Calculated properties

## monoclinic In3S6Y [No. 11], magnesium on the yttrium site (Mg_Y)
r2SCAN with HSE06 band edges results
trap level E_t − E_v (+/−): 0.91 eV
trap depth E_c − E_t (+/−): 1.07 eV

## alpha-Al2O3, chlorine–oxygen complex (Cl_O–O_i)
DFT-HSE06 results
remark: shallow levels aren't counted
minimum stable charge: -1 e

## orthorhombic Mg2Rh5Si3 [No. 36]
DFT-r2SCAN results
bulk resistivity times mean free path along the axis where the product is largest: 33.3 ×10⁻¹⁶ Ω m²

## orthorhombic Se4TaW [No. 51], neutral tungsten on the selenium site (W_Se) (next to 2 Ta and 1 W), supercell of 24 atoms
DFT-r2SCAN results
average DOS within approximately ±0.4 eV of the Fermi level: 0.292 states/eV per atom

## pilsenite (Bi4Te3)
r2SCAN+D4 results
shear modulus: 20 GPa
Young's modulus: 51 GPa

## monoclinic B2FeO6Sr2 [No. 12]
r2SCAN+U results
density of states effective mass for electrons: 2.0 m0
effective density of states in the conduction band at 300 K: 7.3e+19 per cm³
CB1–CB2 separation within the CBM spin channel: 0.17 eV
hole effective mass m_p*: 11 m0
hole DOS effective mass: 11 m0
hole effective density of states (Nv) at 300 K: 8.6e+20 per cm³

## Rb2NaCu2Br6 [C2/m]
r2SCAN+rVV10 results
theoretical bandgap energy: 0.00 eV

## monoclinic B2MgO5Sr [No. 14], T = 600 K
DFT-r2SCAN results
phonon frequency below which 50% of the heat is carried for a grain size of 100 nm: 66 cm-1
phonon frequency below which 90% of the heat is carried for a grain size of 100 nm: 333 cm-1

## monoclinic ordered In0.75Al0.25N [No. 8], indium vacancy (V_In), 2a position with (x, y, z) = (0.24, 0, 0.91)
r2SCAN with HSE06 band edges results
remark: further charges may be stable
N_unpaired (q = +3): 0.00
N_unpaired (q = +2): 1
N_unpaired (q = +1): 0.00
N_unpaired (q = 0): 1

## hexagonal MgSrZn4 [No. 191]
PET-MAD-S 1.6 (machine-learned potential) results
min. optical phonon freq. at Γ (imag. as negative): 79.03 cm-1

## orthorhombic O5PW [No. 19]
r2SCAN+U and HSE06 results
frequency ω of the strongest infrared-active mode: 1054 cm-1
integrated molar absorption coefficient of the strongest IR band: 2048 km/mol
total infrared absorption intensity: 10810 km/mol
maximum polar LO phonon wavenumber: 1242 cm-1

## tetragonal BInN2 [No. 115]
DFT-PBEsol results
min. optical phonon freq. at Γ (imag. as negative): 243.9 cm-1
mean κ_lat (T = 300 K): 38.08 W/(m·K)
κ_L perpendicular to c at 300 K: 41.39 W/(m·K)
average lattice thermal conductivity of the isotopically pure crystal at 300 K: 38.41 W/(m·K)

## orthorhombic ordered Sc0.25In0.5Al0.25N [No. 65]
DFT (LDA) results
cell volume per atom: 11.0 Å3/atom

## TiNbSi2Te2 [P4mm]
r2SCAN+rVV10 results
volumetric mass density: 6.06 g/cm³
formation energy ΔE_cp relative to the most competing phases: 66 meV per atom
cohesive energy of the solid: 5.02 eV per atom
DOS at E_F: 0.39 per eV per atom

## cubic Ba2O6PoTi [No. 225]
DFT-HSE06 results
theoretical bandgap energy: 3.37 eV

## an amorphous solid of 13.0% La2O3, 24.0% B2O3, 10.0% SiO2, 53.0% MgO by moles
r2SCAN+rVV10 results
remark: a learned potential made the glass
specific mass: 3.71 g/cm³